{"compound": "La2CoIr3Ge4", "space_group": "P-4m2", "method": "DFT-r2SCAN", "energy above hull (E_hull) [meV atom⁻¹]": 35, "cohesion energy [eV per atom]": 5.71, "D(EF) [per eV per atom]": 0.55, "bare Sommerfeld coefficient [mJ/(mol K²)]": 13.0, "calculated density [g cm⁻³]": 10.8, "ΔHf (incl. SOC) [eV per atom]": -0.753}